Simulation summary

We ran r²SCAN on CuVS₃ (Pnma) and found that its unit-cell volume (20 atoms) is 360.8 Å³ and its volume per atom is 18.04 Å³.
We ran r²SCAN on Y9Co8Ga7 (Pm) and found that its cell volume V (24 atoms) is 451.2 Å³.
We ran r²SCAN+rVV10 on Sc3SbO (Pm-3m) and found that its cell volume V (5 atoms) is 85.95 Å³.
We ran SevenNet-0 (machine-learned potential) on Ru₇Ir (P4/mmm) (remark: doubtful: it relaxed to a cell whose proportions differ from the given one's by over 8%) and found that its volume of the unit cell is 111.1 Å³ and its number of atoms in the cell is 8.